Crystal & Symmetry & Case & Functional & Remark & Result \\
\hline
AuNi2Sr2 & Immm & - & r2SCAN & - & ħω_p 3.41 eV; Fermi-surface rms average of vF 4.45 ×10⁵ m/s; electrical resistivity times electron MFP 20.1 ×10⁻¹⁶ Ω m²; minimum plasma energy ħω_p 2.89 eV; maximum Drude plasma frequency 3.75 eV; best-axis ρλ 17.0 ×10⁻¹⁶ Ω m² \\
RuCaSb2Te6 & Pmn2_1 & - & r2SCAN & - & crystallographic density Dx 6.09 g cm⁻³; energy above the convex hull of competing phases 85 meV/atom; cohesive energy 3.19 eV atom⁻¹; electronic DOS g(EF) 0.17 per eV per atom \\
Tl2ZrI4Br2 & C2/m & - & r2SCAN+rVV10 & - & Bader partial charge averaged over Tl sites 0.70 e; Bader partial charge averaged over Zr sites 2.12 e; Bader partial charge averaged over I sites -0.56 e; Bader partial charge averaged over Br sites -0.64 e \\
baddeleyite (ZrO2) & - & Sr substituting for Zr neighboring Si substituting for Zr & PBE0 & a level of Si_Zr–Sr_Zr may be missing & pairing energy for Si_Zr^{0} + Sr_Zr^{-2} -> (Si_Zr–Sr_Zr)^{-2} (> 0 is attractive) 0.88 eV \\
PrNaO2 & I4_1/amd & - & HSE06 & 4f levels left out & computed band gap 4.76 eV \\
tetragonal scheelite BiVO4 & I41/a & V vacancy & HSE06 & - & charge-state transition level (+2/+3) referenced to the VBM 0.41 eV; charge-state transition level (+2/+3) under the CBM 2.88 eV; charge-state transition level (−5/−1) referenced to the VBM 1.60 eV; charge-state transition level (−5/−1) under the CBM 1.69 eV \\
Ti3Ga4 & I4/mmm & - & r2SCAN & metallic, and in good metals electrons carry most of the heat & Pugh's ratio B/G 1.72; compressional wave velocity 5.84 km s⁻¹; transverse speed of sound 3.34 km s⁻¹; mean sound speed 3.71 km s⁻¹; θ_Debye 438 K; κ_min 1.1 W m-1 K-1 \\
CaMg2Bi2 & P-3m1 & - & HSE06+SOC & - & σ/τ at zero doping and T = 300 K 5.1e-05 ×10¹⁸ per Ω m s; σ/τ at zero doping and T = 600 K 0.029 ×10¹⁸ per Ω m s; σ/τ at zero doping and T = 900 K 0.32 ×10¹⁸ per Ω m s \\
Au2Cu4Ni & I4/mmm & - & r2SCAN & - & Cu quadrupolar coupling constant CQ (absolute value) 14.0 MHz; highest Cu NQR frequency 7.10 MHz \\
Nb(110) on ThO2(111) & - & - & r2SCAN+rVV10 & this method failed a lab check: a work of adhesion's change between two substrates & separation work 1.52 J/m^2; min(W_sep, 2γ_metal) 1.52 J/m^2; Young contact angle θY 113 ° \\
Ti4RuGe & Cmmm & - & r2SCAN & - & crystallographic density Dx 6.47 g cm⁻³; cohesive energy 5.24 eV atom⁻¹; electronic DOS g(EF) 0.631 per eV per atom \\
rutile SnO2 & - & -0.75% biaxial strain in the (100) plane & PBEsol & - & harmonic mean of the directional hole effective masses 1.459 m₀; E(ε) − E(0) 1.189 meV/atom; average of the two in-plane principal stresses (tension taken as positive) -1.926 GPa \\
O1-NiO2 & P-3m1 & interstitial H, in equilibrium with the phases into which the crystal would decompose & r2SCAN+rVV10 with HSE06 band edges & further charges may be stable & defect formation energy at mid-gap -0.05 eV \\
Sc2Cr3Si4 & P21/c & - & r2SCAN & - & ħω_p 1.26 eV; Fermi-surface rms average of vF 2.16 ×10⁵ m/s; electrical resistivity times electron MFP 73.6 ×10⁻¹⁶ Ω m²; minimum plasma energy ħω_p 1.15 eV; maximum Drude plasma frequency 1.33 eV; best-axis ρλ 66.1 ×10⁻¹⁶ Ω m² \\
MnHf6Se2 & P-62m & - & r2SCAN & - & total magnetic moment per atom 0.23 μB/atom \\
Ga5Lu3O12 garnet & - & Mg substituting for Ga, site 16a at 0 0 0 & r2SCAN with HSE06 band edges & further charges may be stable & 300 K emission peak width (FWHM) for capture of a CBM electron by the 0 charge state 0.68 eV \\
Ag3Y & Pmmn & - & r2SCAN & - & EFG Vzz (Y) 1.99 ×10²¹ V/m²; η of the EFG at Y 0.64 \\
Zr6MnAs2 & P-62m & - & r2SCAN & - & Bader partial charge averaged over Zr sites 0.95 e; Bader partial charge averaged over Mn sites -1.89 e; Bader partial charge averaged over As sites -1.89 e \\
Ca2Pt4Ge3Sb & P-4m2 & - & r2SCAN & - & density of electronic states at εF 0.39 per eV per atom \\
HfTiO4 & I41/a & Ti on Hf's site & r2SCAN with HSE06 band edges & - & ZPL (h⁺ capture at q = -1) 3.70 eV; structural relaxation energy after a defect of charge -1 captures a hole 0.64 eV; mean energy of the phonons coupled to hole capture by a centre of charge -1 79 meV; S (Huang–Rhys, lower bound) for h⁺ capture at q = -1 8.1; luminescence band maximum for radiative capture of a hole by the defect with charge -1 3.06 eV \\
Ti7MnSr6Ba2O24 & Cmm2 & - & r2SCAN+U & - & single-crystal elastic constant C11 335 GPa; single-crystal elastic constant C12 72.9 GPa; single-crystal elastic constant C13 99.8 GPa; single-crystal elastic constant C22 332 GPa; single-crystal elastic constant C23 98.7 GPa; single-crystal elastic constant C33 261 GPa \\
Ca3SbAs & Pmmn & - & r2SCAN and r2SCAN+rVV10 & has imaginary modes & optical dielectric constant 8.39; index of refraction 2.90; birefringence δ 0.090; below-bandgap Fresnel reflectance 0.237; high-frequency polarizability α∞ 25.1 Å³ per formula unit; highest LO frequency of the IR-active modes 262 cm-1 \\
CaLi2GeO4 & I-42m & (001) slab, a half layer of Li termination above 2 O & r2SCAN & - & computed surface band gap 4.42 eV \\
Ru3Mn8Ta & P3m1 & - & r2SCAN & - & ħω_p 1.37 eV; Fermi-surface rms average of vF 1.19 ×10⁵ m/s; electrical resistivity times electron MFP 34.8 ×10⁻¹⁶ Ω m²; minimum plasma energy ħω_p 0.85 eV; maximum Drude plasma frequency 1.56 eV; best-axis ρλ 27.5 ×10⁻¹⁶ Ω m² \\
Bi2Se3 & C2/m & Ni substituting for Bi, site 4i at 0.02 0 0.29 & r2SCAN+rVV10 with HSE06 band edges & - & no. of unpaired electrons for defect charge +1 0.00; no. of unpaired electrons for defect charge 0 1; no. of unpaired electrons for defect charge -1 2 \\
KTbIn2Cl6 & R3 & - & r2SCAN+rVV10 & - & ΔEf -1.93 eV atom⁻¹ \\
CoTl2Br2F2 & C2/m & - & r2SCAN+U+rVV10 & - & largest spin magnetic moment in an atom-centered sphere 2.53 μ_B \\
In3Sn2 & P-3m1 & - & PBEsol & - & lowest optical-branch frequency at the BZ center (negative for an imaginary mode) 48.23 cm-1 \\
wurtzite CdSe & P63mc & Cd 3d core level, reference: cadmium, in space group 194 & r2SCAN & - & VBM-referenced binding energy (BE) 404.27 eV; core-level shift (CLS) -0.93 eV; initial-state component of the XPS chemical shift -1.97 eV; screening contribution to the core-level shift 1.04 eV \\
Nb4SiTe4 & Pbam & - & r2SCAN+rVV10 & - & root-mean-square displacement of Nb along one axis at 0 K 0.034 Å; root-mean-square displacement of Si along one axis at 0 K 0.042 Å; root-mean-square displacement of Te along one axis at 0 K 0.038 Å \\
CaLa2Ru6P6 & Immm & - & r2SCAN & - & electron occupation of the 3p subshell per phosphorus atom 3.4; band center ε_3p − EF of occupied P states -4.84 eV \\
GaMnV6 & Amm2 & - & r2SCAN & - & maximum ρλ over the transport axes 15.5 ×10⁻¹⁶ Ω m²; transport spin polarisation 22 % \\